Calculated properties

Crystal & Space group & System & Method & Remark & Result \\
\hline
NaSn$_2$(PO$_4$)$_3$ & No. 167 & Sn interstitial & r²SCAN with HSE06 band edges & further charges may be stable & transition level above valence band (+4/+2) 0.66 eV; transition level below conduction band (+4/+2) 4.70 eV; transition level above valence band (0/-2) 4.47 eV; transition level below conduction band (0/-2) 0.89 eV \\
Cs$_3$LiTi$_7$O$_{16}$ & No. 1 & Li vacancy & HSE & further charges may be stable & transition level above valence band (+3/-1) 0.96 eV; transition level below conduction band (+3/-1) 3.60 eV \\
Sr$_6$CaZr(BO$_3$)$_6$ & No. 148 & Li-for-Sr substitution & r²SCAN with HSE06 band edges & further charges may be stable & transition level above valence band (0/-1) 1.64 eV; transition level below conduction band (0/-1) 4.44 eV \\
InNbO4 & C2/m & Nb vacancy & HSE & - & transition level above valence band (0/-1) 2.07 eV; transition level below conduction band (0/-1) 2.98 eV; transition level above valence band (-1/-2) 2.75 eV; transition level below conduction band (-1/-2) 2.31 eV \\
beta-dicalcium silicate & No. 14 & O interstitial & r²SCAN with HSE06 band edges & further charges may be stable & transition level above valence band (0/-1) 2.85 eV; transition level below conduction band (0/-1) 3.79 eV; transition level above valence band (-1/-2) 3.06 eV; transition level below conduction band (-1/-2) 3.58 eV \\
Ca2Ti3O8 & C2/m & Co on Ti's site, site 2a at 0 0 0 & HSE & further charges may be stable & transition level above valence band (+1/0) 0.60 eV; transition level below conduction band (+1/0) 3.81 eV; transition level above valence band (0/-1) 1.74 eV; transition level below conduction band (0/-1) 2.67 eV; transition level above valence band (-1/-2) 2.89 eV; transition level below conduction band (-1/-2) 1.53 eV \\
La2O2(SO4) & C2/c & Mg on La's site & HSE & - & transition level above valence band (+2/+1) 1.01 eV; transition level below conduction band (+2/+1) 5.78 eV; transition level above valence band (+1/-1) 1.43 eV; transition level below conduction band (+1/-1) 5.37 eV \\
ZnGa$_2$GeN$_4$ & No. 121 & C-for-N substitution & r²SCAN with HSE06 band edges & - & transition level above valence band (+1/0) 0.20 eV; transition level below conduction band (+1/0) 2.80 eV; transition level above valence band (0/-1) 1.34 eV; transition level below conduction band (0/-1) 1.65 eV \\
aluminium vanadate & No. 2 & Si-for-vanadium substitution, site 2i at 0.2 0.1 0.84 & r²SCAN with HSE06 band edges & further charges may be stable & transition level above valence band (0/-1) 1.87 eV; transition level below conduction band (0/-1) 2.85 eV \\
Tb$_3$Cu$_3$Sb$_4$ & No. 220 & Mg-for-Tb substitution & r²SCAN with HSE06 band edges & 4f levels left out & transition level above valence band (0/-1) 0.01 eV; transition level below conduction band (0/-1) 0.56 eV \\
HfSnSi$_2$O$_7$ & No. 5 & Si-on-Hf antisite defect & r²SCAN with HSE06 band edges & further charges may be stable & transition level above valence band (+4/+1) 0.97 eV; transition level below conduction band (+4/+1) 3.19 eV; transition level above valence band (+1/0) 1.51 eV; transition level below conduction band (+1/0) 2.65 eV \\
alpha-aluminum oxide & - & N-Cu pair (N$_{O}$–Cu$_{i}$) & r²SCAN & N_O–Cu_i(+5) may not be converged & transition level above valence band (+5/+3) -1.08 eV \\
BaCa$_5$Te$_6$ & No. 12 & Te vacancy, site 8j at 0.24 0.33 0.74 & r²SCAN+rVV10 with HSE06 band edges & further charges may be stable & transition level above valence band (+2/+1) 1.19 eV; transition level below conduction band (+2/+1) 1.07 eV; transition level above valence band (+1/0) 2.02 eV; transition level below conduction band (+1/0) 0.24 eV \\
Ca3SeS2 & P-3m1 & Cl on S's site & HSE & - & transition level above valence band (+1/0) 3.06 eV; transition level below conduction band (+1/0) 0.05 eV \\
BaCu$_6$Ge$_2$S$_8$ & No. 57 & K-for-Ba substitution & HSE & - & transition level above valence band (0/-1) 0.09 eV; transition level below conduction band (0/-1) 2.00 eV \\
strontium tungstate & No. 125 & Cl-for-O substitution & r²SCAN with HSE06 band edges & further charges may be stable & transition level above valence band (+1/0) 3.52 eV; transition level below conduction band (+1/0) 1.82 eV \\
Bi$_2$WO$_4$(TeO$_3$)$_2$ & No. 15 & W vacancy & HSE & - & transition level above valence band (0/-2) 1.48 eV; transition level below conduction band (0/-2) 2.43 eV; transition level above valence band (-2/-6) 1.86 eV; transition level below conduction band (-2/-6) 2.05 eV \\
CuNbS$_3$ & No. 62 & S vacancy, site 4c at 0.42 0.25 0.67 & r²SCAN with HSE06 band edges & further charges may be stable & transition level above valence band (+2/+1) 0.78 eV; transition level below conduction band (+2/+1) 0.23 eV; transition level above valence band (+1/0) 0.96 eV; transition level below conduction band (+1/0) 0.06 eV \\
o-hafnia & No. 29 & Mo-for-Hf substitution & HSE & - & transition level above valence band (-1/-2) 5.30 eV; transition level below conduction band (-1/-2) 0.78 eV; transition level above valence band (-2/-3) 5.42 eV; transition level below conduction band (-2/-3) 0.66 eV; transition level above valence band (-3/-4) 5.46 eV; transition level below conduction band (-3/-4) 0.62 eV \\
MgSeO3 & Pnma & Sc on Mg's site & HSE & - & transition level above valence band (+1/-1) 3.53 eV; transition level below conduction band (+1/-1) 2.09 eV \\
lanthanum fluoride selenide & No. 194 & Ni-for-La substitution & r²SCAN with HSE06 band edges & - & transition level above valence band (0/-1) 0.31 eV; transition level below conduction band (0/-1) 2.31 eV; transition level above valence band (-1/-2) 2.02 eV; transition level below conduction band (-1/-2) 0.60 eV \\
Cu2HgSnTe2Se2 & C2 & interstitial H & r²SCAN+rVV10 with HSE06 band edges & - & transition level above valence band (+1/0) 0.37 eV; transition level below conduction band (+1/0) 0.00 eV \\
2H-MoS2 & P63/mmc & Ti on Mo's site next to a vacancy of Mo & HSE & - & transition level above valence band (0/-1) 0.01 eV; transition level below conduction band (0/-1) 1.42 eV \\
Ba$_2$(BO$_3$)Br & No. 164 & O-on-Br antisite defect & HSE & - & transition level above valence band (0/-1) 1.52 eV; transition level below conduction band (0/-1) 3.37 eV \\